Computed values

La2 Rh2 Zn1 (C2/c, monoclinic) / r²SCAN with the coupling to phonons / r2SCAN electronic specific heat coefficient γ, including any spin-orbit correction: 9.68 mJ/(mol K²)
Hf3 N1 Zn1 (Cmcm, orthorhombic) / Eliashberg theory (on r²SCAN's linear response, with PBEsol's spin-orbit correction) / r2SCAN electronic specific heat coefficient γ, including any spin-orbit correction: 10.86 mJ/(mol K²) / superconducting transition temperature from anisotropic Eliashberg theory in r2SCAN, including any correction for spin-orbit coupling: 1.1 K / electron-phonon coupling constant λ: 0.49 / isotropic Eliashberg T<sub>c</sub>: 1.0 K / relative spread of the superconducting gap over the Fermi surface (r2SCAN, with any SOC correction): 33 % / defect-free London length λ<sub>L</sub> calculated with r2SCAN, including the spin-orbit correction if any: 63 nm